Computed values

According to r2SCAN+rVV10, Zn$_{3}$O$_{5}$C (P$\bar{6}$2m) (without spin polarization) has a density of 4.41 g cm⁻³ and an E$_{coh}$ of 4.44 eV/atom.
According to GGA-PBEsol, Ba$_{2}$PtNiO$_{6}$ (barium platinum nickel oxide) (Fm$\bar{3}$m) has a density of 8.143 g cm⁻³, a ⟨d$_{NN}$⟩ of 2.152 Å, an a-axis length of 7.986 Å and an average nearest-neighbor distance at the 9-coordinate Ba site of 2.824 Å.
At the r²SCAN level, the Ba-Pt-Cu compound Ba$_{2}$PtCu (R3m) shows a density of 5.99 g cm⁻³, an energy relative to competing phases of 49 meV atom⁻¹, an E$_{coh}$ of 3.91 eV/atom and a total DOS at the Fermi energy of 0.94 per eV per atom.
At the r²SCAN level, ordered Sn$_{0.8}$Ge$_{0.2}$ (Imma) shows a density of 5.56 g cm⁻³, an energy relative to competing phases of 36 meV atom⁻¹, an E$_{coh}$ of 3.35 eV/atom and a total DOS at the Fermi energy of 0.04 per eV per atom.
At the r2SCAN+rVV10 level, Ga$_{2}$HfF$_{6}$ (gallium hafnium fluoride) (P$\bar{3}$m1) shows a density of 4.39 g cm⁻³.
At the r²SCAN level, the Y-Ni-Pt compound Y$_{6}$Ni$_{2}$Pt (Immm) shows a density of 6.52 g cm⁻³, an energy relative to competing phases of 35 meV atom⁻¹, an E$_{coh}$ of 4.88 eV/atom and a total DOS at the Fermi energy of 0.73 per eV per atom.
At the a learned potential level, amorphous Al$_{0.63}$Si$_{0.28}$Y$_{0.09}$O$_{1.64}$ shows a density of 2.953 g cm⁻³, an atomic density of 79.465 atoms/nm³ and an average cation coordination number of 4.485.
At the r2SCAN+rVV10 level, RuSb$_{3}$O$_{7}$ (C2) shows a density of 6.57 g cm⁻³, an energy relative to competing phases of 199 meV atom⁻¹ and an E$_{coh}$ of 4.44 eV/atom.